First-principles data

We ran DFT-r2SCAN on BaNiRhSn2 in I-4m2 and found that its 5p orbital population per Ba atom (occupied states) is 6.0, its DOS-weighted average of E − E_F over occupied Ba 5p states is -13.66 eV, its 3d orbital population per Ni atom (occupied states) is 9.0, its DOS-weighted average of E − E_F over occupied Ni 3d states is -1.64 eV, its 4d orbital population per Rh atom (occupied states) is 8.6 and its DOS-weighted average of E − E_F over occupied Rh 4d states is -2.33 eV.
When HfZrIr2Co2Pb2 in P-4m2 is calculated with MACE-MPA-0 (machine-learned potential), the G_H is 43.31 GPa, the VRH Young's modulus is 120.0 GPa, the elastic constant C11 is 232.9 GPa, the elastic constant C12 is 112.1 GPa, the elastic constant C13 is 168.1 GPa and the elastic constant C33 is 219.8 GPa.
We ran DFT-HSE06 on AlGaP2O8 in C2 and found that its calculated smallest direct gap is 6.934 eV.
When holes in cubic PbTiO3 in Pm-3m is calculated with r²SCAN+SOC, the S (600 K, doping 1e+18 cm⁻³) is 596 uV/K, the S (600 K, doping 1e+19 cm⁻³) is 399 uV/K, the S (600 K, doping 1e+20 cm⁻³) is 210 uV/K and the S (600 K, doping 1e+21 cm⁻³) is 78 uV/K.
We ran DFT-r2SCAN on PdAu2O4 in P4/ncc (at 600 K) (remark: metallic, and in good metals electrons carry most of the heat; the lattice part leaves out scattering by electrons, so may be too high) and found that its lattice thermal conductivity (k_L) is 7.4 W/mK, its phonon thermal conductivity of the isotopically pure crystal is 7.4 W/mK, its lattice thermal conductivity at a grain size of 100 nm is 5.6 W/mK, its lattice component of thermal diffusivity is 2.5 mm²/s, its ρc_v is 2.99 MJ/(m³ K) and its mode-heat-capacity-weighted average anharmonic linewidth as a percentage of frequency is 1.5.
We ran rVV10 on Zr2TiSe6 in C2/m and found that its heat of formation is -1.22 eV atom⁻¹.
We ran DFT-r2SCAN on tetragonal double perovskite Sr2CaWO6 and found that its total magnetic moment per atom is 0.00 μ_B/atom.
We ran HISS on Gd3Sc3TeO12 in R3 and found that its volume per atom is 12.6 Å3/atom.